Task: estimate the r²SCAN+U+rVV10 shifted to the HSE06 gap result for CoNa3K3Br8 (R-3m).
Answer: onset of direct absorption at 1 per μm 4.39 eV, calculated onset above band gap 0.35 eV, onset of direct absorption at 10 per μm 4.88 eV, direct absorption at 589 nm 0.00 per μm and efficiency of an ideal solar cell 0.5 μm thick by direct absorption 0.0 %

Q: What does optB88-vdW give for BiO2 (C2/c) (+1.5% equibiaxial strain in (100))?
A: The electron effective mass is 0.85 m_e.

Task: estimate the HSE06 result for ZrSe2O6 (P2_1/c).
Answer: electronic permittivity 3.31, refractive index 1.82, birefringence 0.157, reflectance below the gap 0.084 and electronic polarisability 14.9 Å³ per formula unit

Task: estimate the r2SCAN result for amorphous CoZrB (atomic ratio Co:Zr:B = 73:7:20) (remark: a learned potential made the glass).
Answer: density 8.167 g/cm³ and formation energy -0.040 eV/atom

Task: estimate the r²SCAN+rVV10 result for BaZn3Sb3 (P63/m).
Answer: formation energy -0.39 eV/atom

Q: What does r2SCAN give for Au2VTi5 (P-4m2)?
A: The sizes of spin moments (with spin-orbit coupling, V) is 1.63 μB.

Task: estimate the r²SCAN and PBEsol+U result for Mn2MgSe3 (Immm).
Answer: static dielectric constant 23.0

Task: estimate the r²SCAN+rVV10 result for Mg2RuSi2 (C2/m).
Answer: shear modulus 48 GPa and Young's modulus 125 GPa

Task: estimate the r2SCAN result for Ga5Co10Mn4Cr (R-3m).
Answer: electrons per atom (filled shells, Ga 4s) 1.2, band centre from the Fermi level (filled shells, Ga 4s) -7.54 eV, electrons per atom (filled shells, Ga 4p) 2.7 and band centre from the Fermi level (filled shells, Ga 4p) -3.74 eV

Q: What does r2SCAN give for Zn2Mg3O5 (C2/m) (-1.5% equibiaxial strain in (010))?
A: The calculated smallest direct gap is 3.888 eV.

Q: What does r2SCAN give for ZnV4C2As (P-6m2) (remark: metallic, and in good metals electrons carry most of the heat)?
A: The bulk over shear modulus is 1.52, the longitudinal sound speed is 7.28 km/s, the transverse sound speed is 4.32 km/s, the mean sound speed is 4.78 km/s, the Debye temperature is 624 K and the minimum lattice thermal conductivity is 1.7 W/(m K).

Task: estimate the revPBE result for AuI (P4_2/ncm) (remark: it relaxed far from the starting structure).
Answer: calculated band gap 2.84 eV

Q: What does r2SCAN give for Mn3Ba3O7 (C2/c)?
A: The largest atomic moment is 3.02 μB, the magnetisation is 0.00 T and the lead of parallel spins over the best other order is -96.7 meV per magnetic atom.

Q: What does r2SCAN give for SrIrGa2 (R-3m)?
A: The permittivity at 633 nm (ε1) is -6.6 and the permittivity at 633 nm (ε2) is 12.

Q: What does r²SCAN+U give for LaCu3Fe4O12 (Im-3)?
A: The magnetic moment is 0.00 μB/atom.

Task: estimate the r2SCAN result for Cd6Cu7 (I-43m).
Answer: density 9.14 g/cm³, cohesive energy 2.55 eV/atom and states at Fermi level 0.398 per eV per atom